compound  symmetry  theory  result
lanthanum palladium copper germanide La2PdCuGe2  P-6m2  DFT (r2SCAN)  unit cell volume 136.0 Å³; number of atoms in the cell 6; volume per atom 22.66 Å³
NiPt3Al  Cm  r2SCAN+rVV10  unit cell volume (Z = 2) 139.0 Å³
nickel platinum silicide NiPtSi2  Pmc2_1  HISS  unit cell volume 105.1 Å³; number of atoms in the cell 8
SnSi11  P-4m2  PET-OMat-S (machine-learned potential)  unit cell volume 257.9 Å³; number of atoms in the cell 12; volume per atom 21.49 Å³
chromium palladium platinum nitride Cr6PdPtN2  Fm-3m  DFT (r2SCAN)  unit cell volume (40 atoms) 441.2 Å³
Mn2Li2As2H  I4/mmm  DFT (r2SCAN)  unit cell volume (Z = 2) 203.7 Å³
Th2PaPt4 intermetallic  I-42d  DFT (PBE)  unit cell volume (Z = 4) 651.3 Å³
Hg2CdSTe2  P3m1  DFT-LDA  unit cell volume 181.7 Å³; number of formula units Z 1; volume per atom 30.29 Å³
PdNiSn4 intermetallic  P4/mmm  WC  unit cell volume (6 atoms) 127.1 Å³
β-quartz germanium oxide  -  PBE+D3  unit cell volume 152.0 Å³; number of formula units Z 3
MgNiSn intermetallic  P4_2/mnm  DFT (r2SCAN)  unit cell volume 217.2 Å³; number of atoms in the cell 12
Cu3Al2InO6  C2/m  DFT (r2SCAN)  unit cell volume (Z = 2) 265.5 Å³